At the DFT (r2SCAN) level, tetragonal GaCu<sub>2</sub>TlTe<sub>4</sub> (space group I-4, #82) shows a volumetric mass density of 6.45 g/cm3, an energy above the convex hull of competing phases of 20 meV per atom, an atomisation energy per atom of 2.98 eV atom⁻¹ and a N(E<sub>F</sub>) of 0.009 per eV per atom.
According to DFT (r2SCAN), Li2SrAl4 (space group R-3m) has a volumetric mass density of 2.31 g/cm3, an energy above the convex hull of competing phases of 44 meV per atom, an atomisation energy per atom of 2.96 eV atom⁻¹ and a N(E<sub>F</sub>) of 0.38 per eV per atom.
According to DFT (r2SCAN), tetragonal CuSrN (space group P4<sub>2</sub>/mmc, #131) has a volumetric mass density of 5.28 g/cm3, an energy above the convex hull of competing phases of 28 meV per atom, an atomisation energy per atom of 4.01 eV atom⁻¹ and a N(E<sub>F</sub>) of 0.02 per eV per atom.
According to r²SCAN+rVV10, monoclinic Rb<sub>2</sub>SiTe<sub>4</sub> (space group C2/m, #12) has a volumetric mass density of 4.20 g/cm3 and an atomisation energy per atom of 3.05 eV atom⁻¹.
At the DFT (r2SCAN) level, orthorhombic ScCuBaTe<sub>2</sub>S (space group Cmcm, #63) shows a volumetric mass density of 5.58 g/cm3, an energy above the convex hull of competing phases of 33 meV per atom and an atomisation energy per atom of 4.42 eV atom⁻¹.
At the BEEF-vdW level, CaCd2P2 (space group P-3m1) shows a volumetric mass density of 4.69 g/cm3. As measured, it has a density of 4.87 g/cm³ (CaAl2Si2 type, X-ray density, X-ray diffraction).
According to DFT (r2SCAN), rhombohedral BeRb<sub>4</sub>P<sub>2</sub> (space group R-3m, #166) has a volumetric mass density of 2.70 g/cm3 and an atomisation energy per atom of 2.42 eV atom⁻¹.
At the DFT (r2SCAN) level, tetragonal In<sub>2</sub>Au<sub>4</sub>Sr (space group I4/mmm, #139) shows a volumetric mass density of 12.19 g/cm3, an energy above the convex hull of competing phases of 29 meV per atom, an atomisation energy per atom of 3.39 eV atom⁻¹ and a N(E<sub>F</sub>) of 0.29 per eV per atom.
According to DFT (PBEsol), cubic SnAg<sub>2</sub>Y (space group Fm-3m, #225) has a volumetric mass density of 8.530 g/cm3, a mean NN distance of 2.991 Å, an a of 6.908 Å and a ⟨d<sub>NN</sub>⟩ (Ag site, 8-fold coordination) of 2.991 Å.
At the r²SCAN+rVV10 level, monoclinic TlI<sub>3</sub> (thallium triiodide) (space group C2/m, #12) shows a volumetric mass density of 5.82 g/cm3 and an atomisation energy per atom of 2.02 eV atom⁻¹.
At the DFT (r2SCAN) level, cubic Sn<sub>3</sub>Y<sub>4</sub> (space group I-43d, #220) shows a volumetric mass density of 5.88 g/cm3, an energy above the convex hull of competing phases of -2 meV per atom, an atomisation energy per atom of 4.64 eV atom⁻¹ and a N(E<sub>F</sub>) of 0.10 per eV per atom.
According to DFT (r2SCAN), SmNiBi2 (space group P21/m, #11) has a volumetric mass density of 10.50 g/cm3, an energy above the convex hull of competing phases of 38 meV per atom and a N(E<sub>F</sub>) of 0.62 per eV per atom.